Ce₂(SeO₃)₃ (Pnma, #62)
functional: HSE06
sizes of the largest moments within atomic spheres (Ce): 0.95 μB

Sn₄WO₁₁(001) surface (P2₁/c, #14)
functional: r2SCAN
surface energy: 0.8 J/m2

tetragonal MgF₂(100) on a cubic C(110) substrate
functional: r2SCAN+rVV10
work of separation: 0.234 J/m²
shortest distance across: 2.80 Å

C16H17N (P21)
functional: r2SCAN+rVV10
elastic constant (C44): 3.4 GPa
elastic constant (C55): 5.6 GPa
elastic constant (C66): 6.4 GPa
elastic constant (C15): 0.8 GPa
elastic constant (C25): 2.0 GPa
elastic constant (C35): -3.8 GPa

Pt7Ga2Sn (I4/mmm)
functional: r2SCAN
shear modulus: 58.5 GPa
Young's modulus: 160 GPa
Poisson ratio: 0.37
density: 16.5 g/cm³
hydrostatic bulk modulus: 201 GPa
universal anisotropy index: 0.23

Au₃In₂ (P3̄m1, #164)
functional: r2SCAN
nearest neighbours (Au–In): 2.76 Å
nearest neighbours (Au–Au): 2.89 Å

Sr₂Zn₄AlGe₃ (P4̄m2, #115)
functional: r2SCAN
resistivity times mean free path along worst axis: 163 ×10⁻¹⁶ Ω m²

La₁₇MnSn₆O₃₆ (P1, #1)
functional: HSEsol
formation energy: -3.0 eV/atom

YSc₄In₅ (P4/mmm, #123)
functional: r2SCAN
electrons per atom (filled shells, In 5p): 2.4
band centre from the Fermi level (filled shells, In 5p): -2.49 eV

NiIr3 (I4/mmm)
functional: r2SCAN
Curie temperature: 218 K
mean field temperature: 251 K
Curie Weiss temperature: 251 K
magnon bandwidth: 153 meV

Pb₂(SeO₄)F₂ (C2/c, #15)
functional: r2SCAN
electronic permittivity: 3.76
ionic permittivity: 24.3
refractive index: 1.94
birefringence: 0.020
reflectance below the gap: 0.102
electronic polarisability: 15.6 Å³ per formula unit

TlInPd₂F₆ (Fm3̄m, #225)
functional: HSE06
highest zone-centre vibration of the computed cell: 417.5 cm⁻¹
energy of mixing from TlPdF3 and InPdF3 in the Pm-3m structure: -0.052 meV/atom